- KLiCu2Br4 (I222): r2SCAN meta-GGA mean atomic volume 27.8 Å3/atom
- InCo2Nb2Sb (#122): r²SCAN + SOC (remark: The undoped crystal's own electrons and holes change the coefficient by 10 μV/K or more up to 10¹⁹ per cm³ at 900 K, and the second set's often at heavier doping and lower temperature too. Those values hang on the gap, and on giving electrons and holes the same relaxation time. HSE06 gives these bands a gap of 0.89 eV) undoped Seebeck coefficient at 600 K 275 uV/K, undoped Seebeck coefficient at 900 K 127 uV/K
- Mo4Se7S (R3m), sheet, 2 layers: mBEEF (remark: doubtful) CBM depth below vacuum 4.03 eV
- TiZrTe (#62): r2SCAN meta-GGA avg. Im ε_inter for λ from 800 to 2500 nm 43
- NbGe2(0001) grown on hexagonal MoS2(0001): r²SCAN+rVV10 (remark: this method failed a lab check: work of separation) interfacial work of separation 0.690 J/m2
- Zr4TiNbN6 (P3m1): DFT (PBEsol) heat of formation -1.79 eV per atom
- Ga2Sr3As4 (#15): r²SCAN+rVV10 mean atomic volume 26.7 Å3/atom
- Sc2S3(001) grown on HgI2(001): r²SCAN+rVV10 interfacial work of separation 0.274 J/m2, shortest nearest-neighbor distance across the interface 3.05 angstrom, interfacial dipole shift 0.358 eV
- La2NF (#166): r2SCAN meta-GGA volumetric mass density 7.05 g cm⁻³, E_compound − E_competing phases 60 meV per atom, cohesive energy Ec 5.65 eV per atom, total density of states (TDOS) at EF 0.31 per eV per atom
- Hf2ZrGa (P4/mmm): r2SCAN meta-GGA principal component of the electric field gradient at the hafnium site -9.25 ×10²¹ V/m², Hf-site field-gradient asymmetry parameter 0.13, magnitude of the Hf quadrupole coupling constant 753 MHz, max. NQR freq. (Hf) 161 MHz, principal component of the electric field gradient at the zirconium site -2.36 ×10²¹ V/m², Zr-site field-gradient asymmetry parameter 0.00
- Zr6FeCl14 (#64), 300 K: r²SCAN+rVV10 lattice thermal conductivity κL in the a direction 1.5 W/m·K, κ_lat (b axis) 1.3 W/m·K, κph ∥ c 1.7 W/m·K
- NiAg2F8 (#14): r²SCAN+U mean Bader atomic volume of silver 14.1 Å3, mean Bader atomic volume of nickel 8.6 Å3, mean Bader atomic volume of fluorine 13.5 Å3
- PdY4PSe2 (#10): r2SCAN meta-GGA principal component of the electric field gradient at the phosphorus site 0.50 ×10²¹ V/m², P-site field-gradient asymmetry parameter 0.39
- AlZn2Ru (#71): r2SCAN meta-GGA unscreened free-carrier plasma energy ħω_p 4.21 eV, lowest unscreened intraband plasma energy over electric-field directions 2.93 eV, lowest plasmon frequency 17.49 eV, interband absorption onset energy 0.47 eV, solar-weighted absorptance of an optically thick sample 53 %, T_lum (film thickness 10 nm) 27 %
- RhCo5O8 (#166), 300 K: r²SCAN+U phononic part of the thermal conductivity 60 W/m·K, κL (isotopically pure) 60 W/m·K, κ_lat (grain size 100 nm) 23 W/m·K, lattice thermal diffusivity 20 mm²/s, heat capacity at constant volume (Cv) 2.98 MJ/(m³ K), specific-heat-weighted anharmonic phonon linewidth in percent of frequency 0.36
- Ir2ZrHf (#63): r2SCAN meta-GGA stiffness matrix element C44 107 GPa, stiffness matrix element C55 101 GPa, stiffness matrix element C66 60.3 GPa